Computed values

At the HSE06 level, TlAuF₄ (P3₁) shows a calculated smallest valence-to-conduction band separation at the same k-point of 3.09 eV.

At the HSE06 level, TlInTeSe (Ima2) shows a calculated smallest valence-to-conduction band separation at the same k-point of 1.01 eV.

At the r2SCANh level, BaPb2TeO6 (Cm) shows a calculated smallest valence-to-conduction band separation at the same k-point of 3.65 eV and a density of 8.04 g cm⁻³.

At the HSE06 level, BiReO₅ (P2₁) shows a calculated smallest valence-to-conduction band separation at the same k-point of 3.90 eV.

According to HSE06+D3, GdCl2 (R3m) has a calculated smallest valence-to-conduction band separation at the same k-point of 1.72 eV and a density of 5.05 g cm⁻³.

At the HSE06 level, BaMg(O₂)₂ (I4₁/amd) shows a calculated smallest valence-to-conduction band separation at the same k-point of 4.48 eV.

At the HSE06 level, RbSbCl₂F₄ (C2/m) shows a calculated smallest valence-to-conduction band separation at the same k-point of 5.20 eV.

According to r²SCAN, Li₂CrVO₄ (P4₁22) has a calculated smallest valence-to-conduction band separation at the same k-point of 0.41 eV.

According to HSE06, KIrS₂ (R-3m) has a calculated smallest valence-to-conduction band separation at the same k-point of 2.50 eV and a calculated band-gap energy (incl. SOC) of 2.35 eV.

At the HSE06 level, VReO₆ (P2₁) shows a calculated smallest valence-to-conduction band separation at the same k-point of 2.75 eV.

According to PBEsol, BiCrSiO₅ (C2/c) has a calculated smallest valence-to-conduction band separation at the same k-point of 0.76 eV.

At the HSE06 level, Li₃LaI₆ (C2) shows a calculated smallest valence-to-conduction band separation at the same k-point of 4.12 eV.